{"compound": "TiVO4", "space_group": "Cmmm", "method": "PET-OMat-S (machine-learned potential)", "unit-cell volume (Z = 2) [Å³]": 126.1}
{"compound": "Sc2Ni2GeTe", "space_group": "R-3m", "method": "r2SCAN", "cell volume (hexagonal axes) [Å³]": 321.1, "number of atoms in the cell": 18, "volume per atom [Å³]": 17.84}
{"compound": "ThOTe", "space_group": "P4/nmm", "method": "HSE06", "remark": "it relaxed far from the starting structure", "cell volume (Z = 2) [Å³]": 146.6}
{"compound": "Y3Sc2GaN6", "space_group": "C2/m", "method": "MACE-MPA-0 (machine-learned potential)", "unit cell volume (Z = 2) [Å³]": 311.2}
{"compound": "Cs2Sc2As2O", "space_group": "I4/mmm", "method": "rev-vdW-DF2", "unit cell volume [Å³]": 367.3, "number of formula units Z": 2}
{"compound": "HgGa4Sb4Te", "space_group": "R3m", "method": "HSE06", "unit-cell volume (hexagonal axes) [Å³]": 902.2, "number of formula units Z": 3}
{"compound": "MoIr5", "space_group": "Cmmm", "method": "GAM", "unit cell volume [Å³]": 173.7, "number of formula units Z": 2, "volume per atom [Å³]": 14.48}
{"compound": "LiSnNO", "space_group": "R3m", "method": "SevenNet-l3i5 (machine-learned potential)", "unit cell volume (hexagonal axes) [Å³]": 166.3, "number of formula units Z": 3, "volume per atom [Å³]": 13.86}
{"compound": "CdRuO4", "space_group": "P2/c", "method": "r2SCAN", "conventional cell volume [Å³]": 147.6, "number of formula units Z": 2}
{"compound": "K2BC3N3", "space_group": "Fdd2", "method": "HSE06", "volume of the unit cell [Å³]": 1318, "number of atoms in the cell": 72}
{"compound": "Y6IrZn5", "space_group": "Cmmm", "method": "r2SCAN", "volume of the conventional unit cell (Z = 2) [Å³]": 529.0}
{"compound": "MgHgSe2", "space_group": "P-4m2", "method": "LDA", "unit cell volume [Å³]": 107.6, "number of formula units Z": 1}
{"compound": "MgPd5Ga2", "space_group": "Fmmm", "method": "SG4", "cell volume (32 atoms) [Å³]": 467.3}
{"compound": "Y2MoO3(SeO3)3", "space_group": "P-1", "method": "r2SCAN", "conventional cell volume (36 atoms) [Å³]": 474.1}
{"compound": "LiY4RhSi4", "space_group": "P2_1/m", "method": "r2SCAN", "unit cell volume (20 atoms) [Å³]": 400.2}
{"compound": "AsTaCl8", "space_group": "P2", "method": "PET-OMat-S+D3(BJ) (machine-learned potential)", "conventional cell volume [Å³]": 274.2, "number of formula units Z": 1}
{"compound": "In3NP2", "space_group": "P3m1", "method": "r²SCAN+D4", "cell volume [Å³]": 131.8, "number of formula units Z": 1}
{"compound": "HfTi2S6", "space_group": "C2/m", "method": "r²SCAN+D4", "conventional cell volume (18 atoms) [Å³]": 370.8}
{"compound": "Sn2Ge2STe3", "space_group": "Cm", "method": "PET-MAD-S 1.6 (machine-learned potential)", "cell volume [Å³]": 457.7, "number of formula units Z": 2}
{"compound": "BaMg2RhH8", "space_group": "Pmmm", "method": "r2SCAN", "volume of the unit cell (Z = 1) [Å³]": 137.0}
{"compound": "KBiO2", "space_group": "R-3m", "method": "SevenNet-l3i5 (machine-learned potential)", "unit-cell volume (hexagonal axes, 12 atoms) [Å³]": 216.1, "volume per atom [Å³]": 18.00}
{"compound": "Zn2Si2SbPAs2", "space_group": "C2", "method": "PBEsol", "conventional cell volume (16 atoms) [Å³]": 350.9}
{"compound": "Ge3Si13", "space_group": "P1", "method": "r2SCAN", "unit cell volume [Å³]": 658.9, "number of atoms in the cell": 32}
{"compound": "Ti3IrAgIn3", "space_group": "P-6", "method": "r²SCAN+SOC", "unit cell volume (8 atoms) [Å³]": 147.7}
{"compound": "Cs2Cu(SH)S", "space_group": "C2/m", "method": "r²SCAN+rVV10", "unit cell volume (Z = 4) [Å³]": 670.6}
{"compound": "Ge3SiO8", "space_group": "P2/m", "method": "rigid-ion Morse (force field)", "unit-cell volume (12 atoms) [Å³]": 109.6}
{"compound": "C3IN", "space_group": "P2_1/m", "method": "HSE06+D3", "volume of the unit cell (Z = 2) [Å³]": 231.9}
{"compound": "Sc6MoO12", "space_group": "R-3", "method": "MS1", "cell volume V (hexagonal axes) [Å³]": 659.0, "number of atoms in the cell": 57}
{"compound": "Be3Al2C3", "space_group": "P6_3/mmc", "method": "r²SCAN+rVV10", "unit cell volume (Z = 2) [Å³]": 141.3}
{"compound": "WTi3", "space_group": "Cmmm", "method": "r²SCAN+SOC", "cell volume V [Å³]": 133.2, "number of formula units Z": 2}
{"compound": "K2Cu2Si3C", "space_group": "I4mm", "method": "HSE06", "cell volume (16 atoms) [Å³]": 572.8}
{"compound": "ZrCuSn", "space_group": "F-43m", "method": "PBE", "unit cell volume [Å³]": 242.9, "number of atoms in the cell": 12}